DFT results

## Sr$_3$SeO$_6$ (P2$_1$/c), electrons in the conduction band
r2SCAN with spin–orbit coupling results
maximum power factor per unit relaxation time (PF/τ) at 300 K: 12 ×10¹⁰ W/(m K² s)
maximum power factor per unit relaxation time (PF/τ) at 600 K: 33 ×10¹⁰ W/(m K² s)
maximum power factor per unit relaxation time (PF/τ) at 900 K: 49 ×10¹⁰ W/(m K² s)

## ordered GeSe$_{0.5}$S$_{1.5}$ (Cm), electrons in the conduction band
r2SCAN with spin–orbit coupling results
maximum power factor per unit relaxation time (PF/τ) at 300 K: 3.2 ×10¹⁰ W/(m K² s)
maximum power factor per unit relaxation time (PF/τ) at 600 K: 11 ×10¹⁰ W/(m K² s)
maximum power factor per unit relaxation time (PF/τ) at 900 K: 22 ×10¹⁰ W/(m K² s)

## AuInSnS$_3$ (Cmcm), electrons in the conduction band
HSE06 with spin–orbit coupling results
maximum power factor per unit relaxation time (PF/τ) at 300 K: 13 ×10¹⁰ W/(m K² s)
maximum power factor per unit relaxation time (PF/τ) at 600 K: 33 ×10¹⁰ W/(m K² s)
maximum power factor per unit relaxation time (PF/τ) at 900 K: 53 ×10¹⁰ W/(m K² s)

## Ba$_3$ScTe$_5$ (P6$_3$/mcm), electrons in the conduction band
r2SCAN with spin–orbit coupling results
remark: The undoped crystal's own electrons and holes change the coefficient by 10 μV/K or more up to 10²¹ per cm³ at 300 K, up to 10²¹ at 600 K and up to 10²¹ at 900 K, and the second set's often at heavier doping and lower temperature too. Those values, of which some even have their sign reversed, hang on the overlap, and on giving electrons and holes the same relaxation time. r2SCAN can close a real gap. HSE06 gives these bands no gap
maximum power factor per unit relaxation time (PF/τ) at 300 K: 0.38 ×10¹⁰ W/(m K² s)
maximum power factor per unit relaxation time (PF/τ) at 600 K: 0.0011 ×10¹⁰ W/(m K² s)

## Cd3Te2S (P3m1), holes
HSE06 with spin–orbit coupling results
maximum power factor per unit relaxation time (PF/τ) at 300 K: 3.9 ×10¹⁰ W/(m K² s)
maximum power factor per unit relaxation time (PF/τ) at 600 K: 10 ×10¹⁰ W/(m K² s)
maximum power factor per unit relaxation time (PF/τ) at 900 K: 19 ×10¹⁰ W/(m K² s)

## SrBiGaO$_4$ (Cmcm), electrons in the conduction band
r2SCAN with spin–orbit coupling results
maximum power factor per unit relaxation time (PF/τ) at 300 K: 3.6 ×10¹⁰ W/(m K² s)
maximum power factor per unit relaxation time (PF/τ) at 600 K: 10 ×10¹⁰ W/(m K² s)
maximum power factor per unit relaxation time (PF/τ) at 900 K: 20 ×10¹⁰ W/(m K² s)

## Li$_2$SnF$_6$ (lithium hexafluorostannate) (P4$_2$/mnm), hole carriers
HSE06 with spin–orbit coupling results
maximum power factor per unit relaxation time (PF/τ) at 300 K: 6.0 ×10¹⁰ W/(m K² s)
maximum power factor per unit relaxation time (PF/τ) at 600 K: 13 ×10¹⁰ W/(m K² s)
maximum power factor per unit relaxation time (PF/τ) at 900 K: 16 ×10¹⁰ W/(m K² s)

## Na$_2$S·5H$_2$O (Cmcm), electrons in the conduction band
HSE06 with spin–orbit coupling results
maximum power factor per unit relaxation time (PF/τ) at 300 K: 2.7 ×10¹⁰ W/(m K² s)
maximum power factor per unit relaxation time (PF/τ) at 600 K: 7.5 ×10¹⁰ W/(m K² s)
maximum power factor per unit relaxation time (PF/τ) at 900 K: 14 ×10¹⁰ W/(m K² s)

## LiYGa$_4$ (P$\bar{6}$m2), electrons in the conduction band
HSE06 with spin–orbit coupling results
maximum power factor per unit relaxation time (PF/τ) at 300 K: 9.6 ×10¹⁰ W/(m K² s)
maximum power factor per unit relaxation time (PF/τ) at 600 K: 30 ×10¹⁰ W/(m K² s)
maximum power factor per unit relaxation time (PF/τ) at 900 K: 53 ×10¹⁰ W/(m K² s)

## argyrodite Li$_6$O(PO$_4$)Cl, electrons in the conduction band
r2SCAN with spin–orbit coupling results
maximum power factor per unit relaxation time (PF/τ) at 300 K: 3.2 ×10¹⁰ W/(m K² s)
maximum power factor per unit relaxation time (PF/τ) at 600 K: 8.7 ×10¹⁰ W/(m K² s)
maximum power factor per unit relaxation time (PF/τ) at 900 K: 16 ×10¹⁰ W/(m K² s)

## C$_{10}$H$_8$CdCl$_2$N$_2$ (Pban), hole carriers
r2SCAN with spin–orbit coupling results
maximum power factor per unit relaxation time (PF/τ) at 300 K: 11 ×10¹⁰ W/(m K² s)
maximum power factor per unit relaxation time (PF/τ) at 600 K: 15 ×10¹⁰ W/(m K² s)
maximum power factor per unit relaxation time (PF/τ) at 900 K: 18 ×10¹⁰ W/(m K² s)

## SrHfO3 (Cmcm), electrons
HSE06 with spin–orbit coupling results
maximum power factor per unit relaxation time (PF/τ) at 300 K: 6.3 ×10¹⁰ W/(m K² s)
maximum power factor per unit relaxation time (PF/τ) at 600 K: 24 ×10¹⁰ W/(m K² s)
maximum power factor per unit relaxation time (PF/τ) at 900 K: 48 ×10¹⁰ W/(m K² s)